Simulation summary

crystalline V3Al on amorphous ZrO2 with 7 O/nm² between them / r2SCAN with HSE06 band edges (remark: a learned potential made the glass; doubtful) / hole barrier: 3.958 eV
a-Al$_{2}$O$_{3}$ covered by crystalline Ta$_{3}$MoC$_{4}$ / r2SCAN with HSE06 band edges (remark: a learned potential made the glass; doubtful) / hole barrier: 4.285 eV
monoclinic CoGe (001)/triclinic Nb$_{2}$Se$_{9}$ (001) stack / r2SCAN+rVV10 with HSE06 band edges (remark: this method failed a lab check: a barrier's change between two metals on one substrate) / hole barrier: 1.21 eV
a-Hf$_{0.7}$Si$_{0.3}$O$_{2}$/GaN / r2SCAN with hybrid band edges (remark: a learned potential made the glass) / hole barrier: 1.162 eV
crystalline MgMo on amorphous Al2O3 / r2SCAN with HSE06 band edges (remark: a learned potential made the glass; doubtful) / hole barrier: 4.732 eV
Ir3Ta on amorphous HfO2 / r2SCAN with HSE06 band edges (remark: a learned potential made the glass; doubtful) / hole barrier: 3.48 eV
crystalline Mo3Rh on amorphous HfO2 / r2SCAN with HSE06 band edges (remark: a learned potential made the glass; doubtful) / hole barrier: 3.934 eV
P63/mmc Ti2AlN(0001) on Pnna BiTaO4(100) / r2SCAN+rVV10 with HSE06 band edges (remark: this method failed a lab check: a barrier's change between two metals on one substrate) / hole barrier: 3.84 eV
a-ZrO$_{2}$ covered by crystalline NbW, with 2 interfacial O atoms per nm² / r2SCAN with HSE06 band edges (remark: a learned potential made the glass; doubtful) / hole barrier: 3.929 eV
a-ZrO$_{2}$ covered by crystalline Re, with 7 interfacial O atoms per nm² / r2SCAN with HSE06 band edges (remark: a learned potential made the glass; doubtful) / hole barrier: 3.245 eV
a-ZrO$_{2}$ covered by GaZr / r2SCAN with HSE06 band edges (remark: a learned potential made the glass; doubtful) / hole barrier: 4.062 eV
a-Al$_{2}$O$_{3}$ covered by crystalline HfW, with 7 interfacial O atoms per nm² / r2SCAN with HSE06 band edges (remark: a learned potential made the glass; doubtful) / hole barrier: 4.626 eV
a-Ti$_{0.9}$Al$_{0.1}$O$_{1.95}$/4H-SiC / r2SCAN with hybrid band edges (remark: a learned potential made the glass) / hole barrier: 1.983 eV
a-Al$_{2}$O$_{3}$ covered by crystalline Ir$_{3}$Ru, with 7 interfacial O atoms per nm² / r2SCAN with HSE06 band edges (remark: a learned potential made the glass; doubtful) / hole barrier: 2.073 eV
a-HfSiO$_{4}$ covered by Au / r2SCAN with HSE06 band edges (remark: a learned potential made the glass; doubtful) / hole barrier: 3.78 eV
a-HfO$_{2}$ covered by Cr$_{3}$Mg / r2SCAN with HSE06 band edges (remark: a learned potential made the glass; doubtful) / hole barrier: 4.602 eV
crystalline Re3Ti on amorphous HfSiO4 with 4.5 O/nm² between them / r2SCAN with HSE06 band edges (remark: a learned potential made the glass; doubtful) / hole barrier: 4.12 eV
crystalline RuTi on amorphous HfSiO4 / r2SCAN with HSE06 band edges (remark: a learned potential made the glass; doubtful) / hole barrier: 4.53 eV
a-Al$_{2}$O$_{3}$ covered by crystalline W$_{3}$Al, with 2 interfacial O atoms per nm² / r2SCAN with HSE06 band edges (remark: a learned potential made the glass; doubtful) / hole barrier: 4.089 eV
Bi$_{2}$Se$_{3}$ monolayer contacted by Nb (110) / r2SCAN+rVV10 with HSE06 band edges (remark: the sheet didn't stay whole; this method failed a lab check: a barrier's change between two contacts, against spectra) / hole barrier: 1.556 eV
amorphous Ti0.9Si0.1O2 on 4H-SiC / r2SCAN with hybrid band edges (remark: a learned potential made the glass) / hole barrier: 2.062 eV
a-Al$_{2}$O$_{3}$ covered by largely disordered PtTl / r2SCAN with HSE06 band edges (remark: a learned potential made the glass; doubtful) / hole barrier: 4.162 eV
a-Ta$_{0.6}$Al$_{0.4}$O$_{1.8}$N$_{0.2}$/4H-SiC / r2SCAN with hybrid band edges (remark: a learned potential made the glass) / hole barrier: 1.931 eV
a-HfO$_{2}$ covered by crystalline MoZrC$_{2}$ / r2SCAN with HSE06 band edges (remark: a learned potential made the glass; doubtful) / hole barrier: 3.604 eV